First-principles data

r2SCANh run on YTiSbO6 (space group #149) finished: energy of formation = -2.86 eV/atom
r²SCAN run on WAl2 (space group #181) finished: permittivity at 633 nm (ε1) = -0.29, permittivity at 633 nm (ε2) = 15
r²SCAN run on CdInAsS(11-20) slab (space group #160), thickness t = 10.6 Å finished: surface electron affinity = 4.14 eV
r2SCAN+rVV10 run on melt-quenched amorphous BNH (atomic ratio B:N:H = 61:8:31, 1.175 g/cm3) (remark: a learned potential made the glass) finished: harmonic heat capacity (500 K) = 1.99 J/(g K), harmonic heat capacity (600 K) = 2.20 J/(g K)
r²SCAN run on Ca4Au3Si (space group Pmm2) finished: states at the Fermi level per eV per atom of its element (Ca 3d) = 0.41, states at the Fermi level per eV per atom of its element (Au 5d) = 0.043, states at the Fermi level per eV per atom of its element (Si 3p) = 0.87
r²SCAN run on SrMg4Si2 (space group #136) finished: nearest neighbours (Mg–Si) = 2.78 Å, nearest neighbours (Sr–Si) = 3.37 Å
r²SCAN run on Fe7Co (space group #229) finished: volume = 11.5 Å³/atom
r²SCAN run on lanthanum oxyorthosilicate (space group #15) finished: energy above hull = 76 meV/atom, cohesive energy = 6.87 eV/atom, density = 4.93 g/cm³
r2SCAN+rVV10 run on Cs5Ta4ReOF28 (space group P1) finished: shear modulus = 7 GPa, Young's modulus = 18 GPa
HSE06 run on Nd4GeO8 (space group #62) (remark: 4f levels left out) finished: calculated band gap = 5.14 eV
r²SCAN run on cubic sodium tantalate (space group #221) finished: shear modulus = 122 GPa, Young's modulus = 307 GPa, Poisson ratio = 0.26, density = 6.82 g/cm³, hydrostatic bulk modulus = 213 GPa, universal anisotropy index = 0.94; vs experimental value: NaTaO3 (perovskite type, Pnma): density 7.119 g/cm³ (X-ray cell volume)
HSE06 run on Ba3SrFe2O9 (space group #164) finished: calculated smallest direct gap = 2.424 eV, largest spin moment on one atom = 2.710 μB